Computed values

Within r2SCAN+rVV10, Ba₃BiI₃ (Pm3̄m) is found to have a volume of the conventional unit cell of 344.9 Å³, a number of formula units Z of 1 and a volume per atom of 49.27 Å³.
CeAlSi (I4₁md) was studied in PBEsol, where its volume of the conventional unit cell equals 249.9 Å³, its number of atoms in the cell equals 12 and its volume per atom equals 20.82 Å³.
AgHg₂AlS₄ (I4̄2m) was studied in r2SCAN+rVV10, where its volume of the conventional unit cell (16 atoms) equals 371.0 Å³.
MgGaCrO₄ (P4̄m2) was studied in r2SCAN+U, where its volume of the conventional unit cell (Z = 4) equals 290.4 Å³.
Within r2SCAN, SbOF (Pnma) is found to have a volume of the conventional unit cell (12 atoms) of 229.8 Å³ and a volume per atom of 19.15 Å³.
Within r2SCAN, magnesium aluminate (R3̄m) is found to have a volume of the conventional unit cell (hexagonal axes, 21 atoms) of 216.9 Å³.
KCaBiI₆ (P312) was studied in PET-OMAD-S (machine-learned potential), where its volume of the conventional unit cell equals 404.5 Å³ and its number of formula units Z equals 1.
Within r2SCAN, Na₂Mn₃S₄ (I4̄2m) is found to have a volume of the conventional unit cell (Z = 2) of 424.4 Å³.
Within r2SCAN, Y2RuNi3 (R-3m) is found to have a volume of the conventional unit cell (hexagonal axes, 18 atoms) of 282.2 Å³.
nickel(II) telluride (R3m) was studied in r2SCAN, where its volume of the conventional unit cell (hexagonal axes, Z = 9) equals 343.9 Å³.
W₂SnS₃Se₃ (Cm) was studied in PET-OMAD-S+D3(BJ) (machine-learned potential), where its volume of the conventional unit cell (18 atoms) equals 346.6 Å³ and its volume per atom equals 19.25 Å³.
Within PBEsol, LuCuGe (Pnma) is found to have a volume of the conventional unit cell of 204.6 Å³ and a number of formula units Z of 4.
Cr₂AsO₆ (P4₂/mnm) was studied in PBE, where its volume of the conventional unit cell equals 174.2 Å³ and its number of atoms in the cell equals 18.
Within r2SCAN, tetradymite-type Sb₂Te₂Se (R3̄m) is found to have a volume of the conventional unit cell (hexagonal axes) of 485.4 Å³ and a number of atoms in the cell of 15.
Within LDA, AuInS₂ (R3̄m) is found to have a volume of the conventional unit cell (hexagonal axes, 12 atoms) of 273.2 Å³.
Within PBEsol, Sc₃O₄ (Cmcm) is found to have a volume of the conventional unit cell of 304.6 Å³, a number of atoms in the cell of 28 and a volume per atom of 10.88 Å³.